[r2SCAN] W3Pb [Pm-3n, cubic]: unit cell volume (Z = 2) = 138.6 Å³
[PET-MAD-S 1.6 (machine-learned potential)] Cu2IBr [P-4m2, tetragonal]: unit cell volume = 99.55 Å³, number of formula units Z = 1
[r2SCAN] FeCu2Pt2Pd4 [Imm2]: unit cell volume = 254.3 Å³, number of formula units Z = 2, volume per atom = 14.13 Å³
[r2SCAN+rVV10] AgHgI2 [P-1]: unit cell volume (Z = 2) = 270.2 Å³
[vdW-DF-cx] Cr5B3 [I4/mcm, tetragonal]: unit cell volume (32 atoms) = 288.0 Å³
[LDA] ScSb3Se3Te3 [Cm, monoclinic]: unit cell volume = 572.4 Å³, number of atoms in the cell = 20
[r2SCAN] AgTlMnTe2 [F222, orthorhombic]: unit cell volume (Z = 4) = 583.3 Å³
[r2SCAN] Zr2Re6Pt [Immm, orthorhombic]: unit cell volume (Z = 2) = 292.1 Å³
[PBEsol] LiBa2CuAs2 [P-6m2, hexagonal]: unit cell volume = 151.7 Å³, number of formula units Z = 1
[r2SCAN] CrNiC [Pmn2_1, orthorhombic]: unit cell volume = 61.26 Å³, number of atoms in the cell = 6, volume per atom = 10.21 Å³
[r2SCANh] pyrite-type platinum diantimonide: unit cell volume = 271.7 Å³, number of atoms in the cell = 12, volume per atom = 22.64 Å³
[PBEsol] Au3Ni4In2 [C2/m, monoclinic]: unit cell volume (Z = 2) = 262.1 Å³
[mBEEF] ordered Ba0.5Sr0.5Mg2Ag3 [P6/mmm, hexagonal]: unit cell volume (12 atoms) = 281.0 Å³
[r2SCAN] SrAg2Se2 [P-3m1, trigonal]: unit cell volume (5 atoms) = 124.2 Å³, volume per atom = 24.85 Å³
[optB86b-vdW] HgSn7F32 [P4/mmm, tetragonal]: unit cell volume = 542.4 Å³, number of atoms in the cell = 40
[HSE06] alpha-Cs3Sb2Cl9 [P321]: unit cell volume = 496.0 Å³, number of atoms in the cell = 14, volume per atom = 35.43 Å³
[PET-OMAD-S (machine-learned potential)] Ga8Al3 [C2/m, monoclinic] (remark: doubtful: it relaxed to a cell whose proportions differ from the given one's by over 8%): unit cell volume = 376.7 Å³, number of formula units Z = 2
[r2SCAN] LaAuGe [P63mc]: unit cell volume (6 atoms) = 143.5 Å³, volume per atom = 23.91 Å³
[r2SCAN] Nb5AlSn2 [I4/mcm, tetragonal]: unit cell volume (32 atoms) = 591.0 Å³, volume per atom = 18.47 Å³
[MACE-MPA-0 (machine-learned potential)] Sr2NbSnO6 [P4/mmm, tetragonal]: unit cell volume = 138.5 Å³, number of atoms in the cell = 10, volume per atom = 13.85 Å³
[PBEsol] CuAuRe2O8 [I-4, tetragonal]: unit cell volume (Z = 2) = 309.2 Å³
[r2SCAN+rVV10] Ni5Ga2Te4 [P-3m1, trigonal]: unit cell volume = 194.0 Å³, number of atoms in the cell = 11
[rev-vdW-DF2] Pt2Br3F5 [P21]: unit cell volume = 369.6 Å³, number of formula units Z = 2
[r2SCAN+rVV10] AlC2O3 [C2/m, monoclinic]: unit cell volume = 261.6 Å³, number of atoms in the cell = 24, volume per atom = 10.90 Å³